First-principles data

Within r2SCAN, cubic NiZr$_{6}$Cl$_{15}$ (#229) is found to have a V$_{zz}$ at the Ni nucleus of 0.00 ×10²¹ V/m², a V$_{zz}$ at the Zr nucleus of -5.28 ×10²¹ V/m², a η$_{Q}$(Zr) of 0.00, a magnitude of the Zr quadrupole coupling constant of 22.5 MHz and a position of the highest-frequency peak in the zirconium NQR spectrum of 6.74 MHz.

rhombohedral RbPrS$_{2}$ (#166) was studied in r2SCAN+rVV10, where its V$_{zz}$ at the Rb nucleus equals -4.98 ×10²¹ V/m², its η$_{Q}$(Rb) equals 0.00, its magnitude of the Rb quadrupole coupling constant equals 16.1 MHz, its position of the highest-frequency peak in the rubidium NQR spectrum equals 8.03 MHz, its V$_{zz}$ at the S nucleus equals 0.083 ×10²¹ V/m² and its η$_{Q}$(S) equals 0.00.

Within r2SCAN, orthorhombic Sc$_{2}$Se$_{2}$S (#71) is found to have a V$_{zz}$ at the Sc nucleus of 1.58 ×10²¹ V/m², a η$_{Q}$(Sc) of 0.09, a magnitude of the Sc quadrupole coupling constant of 8.42 MHz, a position of the highest-frequency peak in the scandium NQR spectrum of 1.80 MHz, a V$_{zz}$ at the Se nucleus of 3.28 ×10²¹ V/m² and a η$_{Q}$(Se) of 0.39.

monoclinic CrSbS$_{3}$ (#11) was studied in r2SCAN+rVV10, where its V$_{zz}$ at the Cr nucleus equals 1.05 ×10²¹ V/m², its η$_{Q}$(Cr) equals 0.55, its magnitude of the Cr quadrupole coupling constant equals 3.81 MHz, its position of the highest-frequency peak in the chromium NQR spectrum equals 2.00 MHz, its V$_{zz}$ at the Sb nucleus equals -13.8 ×10²¹ V/m² and its η$_{Q}$(Sb) equals 0.34.

Within r2SCAN+rVV10, monoclinic TlHgAuTe$_{2}$ (#13) is found to have a V$_{zz}$ at the Tl nucleus of -11.7 ×10²¹ V/m², a η$_{Q}$(Tl) of 0.50, a V$_{zz}$ at the Te nucleus of -21.2 ×10²¹ V/m² and a η$_{Q}$(Te) of 0.33.

monoclinic Hf$_{2}$Al$_{6}$Ge (#12) was studied in r2SCAN, where its V$_{zz}$ at the Hf nucleus equals -7.48 ×10²¹ V/m², its η$_{Q}$(Hf) equals 0.86, its magnitude of the Hf quadrupole coupling constant equals 610 MHz, its position of the highest-frequency peak in the hafnium NQR spectrum equals 120 MHz, its V$_{zz}$ at the Ge nucleus equals 20.4 ×10²¹ V/m² and its η$_{Q}$(Ge) equals 0.21.

Within r2SCAN, Y8CSe3S4 (R-3m) is found to have a V$_{zz}$ at the C nucleus of -0.06 ×10²¹ V/m², a η$_{Q}$(C) of 0.00, a V$_{zz}$ at the Se nucleus of -2.34 ×10²¹ V/m² and a η$_{Q}$(Se) of 0.05.

monoclinic Ca$_{2}$AgSi (#11) was studied in r2SCAN, where its V$_{zz}$ at the Ag nucleus equals 16.3 ×10²¹ V/m², its η$_{Q}$(Ag) equals 0.94, its V$_{zz}$ at the Si nucleus equals 1.46 ×10²¹ V/m² and its η$_{Q}$(Si) equals 0.08.